Crystal	Space group	Theory	Result
Rb2Sn2O3	Pmmn	GGA-PBE	unit cell volume (Z = 2) 344.5 Å³
Mg2Zr	I4/mmm	r²SCAN	unit cell volume 133.6 Å³; number of atoms in the cell 6